compound  space group  theory  DFT+SOC formation energy [eV atom⁻¹]  Fermi-level density of states g(E_F) in the presence of SOC [per eV per atom]
Ba₅CmO₆  C2/m, no. 12  DFT (r2SCAN)  -2.791  0.18